Calculated properties

When cubic TaRhIrCu intermetallic (space group #216) is calculated with r²SCAN, the bulk modulus is 266 GPa.
We ran r2SCAN+rVV10 on triclinic C6H4BF3O2 (space group #2) and found that its bulk modulus is 14 GPa.
We ran HISS on cubic Pd7Ir intermetallic (space group #225) and found that its bulk modulus is 202 GPa.
When orthorhombic ScNiIr intermetallic (space group #74) is calculated with r²SCAN, the bulk modulus is 198 GPa.